orthorhombic LiCN (lithium cyanide) (space group Pnma); r2SCAN+rVV10; unit-cell volume (Z = 4) 186.5 Å³
cubic Nb15Ga (space group Pm-3m); GFN1-xTB (tight binding); volume of the conventional unit cell 289.9 Å³; number of atoms in the cell 16
orthorhombic TaNb3N4 (space group Pmm2); PET-OMat-S (machine-learned potential); cell volume 88.57 Å³; number of formula units Z 1
rhombohedral HgGeF6 (space group R-3); r2SCAN; unit cell volume (hexagonal axes) 321.4 Å³; number of atoms in the cell 24; volume per atom 13.39 Å³
cubic LiAgGa2 (space group Fm-3m); PBE; cell volume V 267.4 Å³; number of formula units Z 4; volume per atom 16.72 Å³
SbNS2Cl6 (space group Immm); r2SCAN+D3(BJ); volume of the conventional unit cell 506.8 Å³; number of atoms in the cell 20
cubic TiIr2In (space group Fm-3m); r2SCAN; unit cell volume (16 atoms) 254.4 Å³; volume per atom 15.90 Å³
trigonal Hg3As4O12 (space group P-31m); r2SCAN; conventional cell volume 260.7 Å³; number of formula units Z 1
B2 NiGa (space group Pm-3m); PET-OMat (a learned potential that was trained on PBE), at its own relaxed structure and not DFT's; unit cell volume 24.70 Å³; number of atoms in the cell 2
rhombohedral Pb6SnSe7 (space group R-3); SevenNet-0 (machine-learned potential); unit-cell volume (hexagonal axes, 42 atoms) 1252 Å³
Na2Nb2Se3S (space group P3m1); r2SCAN; unit-cell volume 157.9 Å³; number of atoms in the cell 8
HfGe2MoTe3O2F16 (space group P1); r2SCAN+rVV10; unit cell volume (50 atoms) 796.0 Å³
CrNi2 (space group Fmmm); PBEsol; unit cell volume 127.4 Å³; number of formula units Z 4
tetragonal Be2GeSiAs4 (space group I-4); SCAN; conventional cell volume 308.9 Å³; number of formula units Z 2
tetragonal BaNi2Si2O7 (space group I4/mmm); r2SCAN+rVV10 (remark: not the ground state); unit cell volume (Z = 2) 236.1 Å³; volume per atom 9.836 Å³
tetragonal CsBaTa2O6F (space group P4/mmm); r2SCAN; volume of the conventional unit cell 179.2 Å³; number of atoms in the cell 11
hexagonal ZrMoS4 (space group P-6m2); PBE+D3(BJ); unit cell volume 115.6 Å³; number of atoms in the cell 6; volume per atom 19.26 Å³
orthorhombic Ca5CAs2 (space group P212121); r2SCAN; conventional cell volume 1673 Å³; number of atoms in the cell 64
triclinic AgSbSeS (space group P-1); r2SCAN+rVV10; volume of the conventional unit cell (8 atoms) 190.1 Å³
orthorhombic BaCu2Ga (space group Pmmn); r2SCAN; unit-cell volume 179.1 Å³; number of formula units Z 2
brown phase BaNd2CuO5; revPBE+D3; cell volume V (18 atoms) 263.2 Å³
cubic Co4Be3Si (space group Im-3m); r2SCAN; volume of the conventional unit cell (16 atoms) 143.2 Å³
orthorhombic CsYMgS3 (space group Cmcm); r2SCAN+rVV10; unit cell volume 670.8 Å³; number of formula units Z 4; volume per atom 27.95 Å³
tetragonal AgZnVO4 (space group I-4); PBEsol; volume of the unit cell 209.2 Å³; number of formula units Z 2